First-principles data

[r2SCAN] Mo2SbS2 (P21/m): magnetic moment = 0.00 μB per formula unit
[r2SCAN] IrKS2 (R-3m): magnetic moment = 0.00 μB per formula unit
[r2SCAN+rVV10] RuO4 (C2/c): magnetic moment = 0.00 μB per formula unit
[r2SCAN+rVV10] Sn2AgSb3 (Cc): magnetic moment = 0.00 μB per formula unit